Task: estimate the r²SCAN+D3(BJ) result for triclinic In₂IClBr₄ (#1).
Answer: conventional cell volume 259.6 Å³ and number of formula units Z 1

Task: estimate the r²SCAN+SOC result for orthorhombic IrV.
Answer: conventional cell volume (Z = 4) 108.5 Å³ and volume per atom 13.57 Å³

Q: What does BLYP give for tetragonal ZnPdPtTi (#119)?
A: The conventional cell volume is 126.4 Å³, the number of atoms in the cell is 8 and the volume per atom is 15.80 Å³.

Q: What does vdW-DF3-opt2 give for monoclinic Ga₂Al₂N₃As (#8)?
A: The conventional cell volume is 217.1 Å³ and the number of atoms in the cell is 16.

Q: What does SCAN give for rhombohedral Sn₂AlNaO₆ (#146)?
A: The conventional cell volume (hexagonal axes, 30 atoms) is 334.0 Å³.

Q: What does r2SCAN give for monoclinic WAsSe (#12)?
A: The conventional cell volume (Z = 4) is 239.0 Å³.

Q: What does r2SCAN give for orthorhombic MoMg₃N₄ (#31)?
A: The conventional cell volume is 204.5 Å³, the number of formula units Z is 2 and the volume per atom is 12.78 Å³.

Task: estimate the r2SCAN result for orthorhombic Cu₄PbCdO₆ (#25).
Answer: conventional cell volume 155.0 Å³ and number of atoms in the cell 12

Q: What does r2SCAN give for tetragonal GaInLi₂S₄ (#82)?
A: The conventional cell volume is 342.2 Å³ and the number of atoms in the cell is 16.

Task: estimate the PBE+D3 result for B2 AlNi (#221).
Answer: conventional cell volume (2 atoms) 23.32 Å³ and volume per atom 11.66 Å³

Task: estimate the PET-OMat-S (machine-learned potential) result for BaPd2As2 (C2/m).
Answer: conventional cell volume (10 atoms) 217.6 Å³ and volume per atom 21.76 Å³

Task: estimate the r2SCAN result for cubic In₅Bi₃O₁₂ (#230).
Answer: conventional cell volume 2322 Å³, number of formula units Z 8 and volume per atom 14.51 Å³

Task: estimate the r²SCAN+rVV10 result for tetragonal CdCu₂I₄ (#121).
Answer: conventional cell volume 448.4 Å³, number of atoms in the cell 14 and volume per atom 32.03 Å³

Task: estimate the r²SCAN+rVV10 result for tetragonal Cd₅Te₄S (#82).
Answer: conventional cell volume 649.2 Å³, number of formula units Z 2 and volume per atom 32.46 Å³

Task: estimate the OFR2 result for cubic LaZn₂Ca (#225).
Answer: conventional cell volume (Z = 4) 391.4 Å³

Q: What does r²SCAN+rVV10 give for rhombohedral VCu₃TeS₃ (#160)?
A: The conventional cell volume (hexagonal axes) is 488.4 Å³ and the number of formula units Z is 3.

Q: What does PBE give for ZrWN2 (P-6m2)?
A: The conventional cell volume (Z = 1) is 44.19 Å³ and the volume per atom is 11.05 Å³.

Task: estimate the r2SCAN result for orthorhombic RuMgSc₃ (#51).
Answer: conventional cell volume (Z = 2) 214.5 Å³

Q: What does r²SCAN+SOC give for rhombohedral W₂CGe (#160)?
A: The conventional cell volume (hexagonal axes, 12 atoms) is 158.5 Å³.

Q: What does r2SCAN give for hexagonal OsReB₃ (#186)?
A: The conventional cell volume (Z = 2) is 95.90 Å³.

Q: What does r²SCAN+rVV10 give for rhombohedral Mg₂Cd₃Se₄Te (#160)?
A: The conventional cell volume (hexagonal axes) is 861.0 Å³ and the number of formula units Z is 3.

Task: estimate the PBE+U result for tetragonal CrCuTl₄F₈ (#123).
Answer: conventional cell volume 255.8 Å³ and number of atoms in the cell 14

Q: What does PBEsol give for rhombohedral BiAgP₂Se₆ (#148)?
A: The conventional cell volume (hexagonal axes) is 1508 Å³ and the number of formula units Z is 6.

Q: What does r²SCAN+rVV10 give for orthorhombic CrMnTe₂I (#62)?
A: The conventional cell volume (Z = 4) is 546.0 Å³.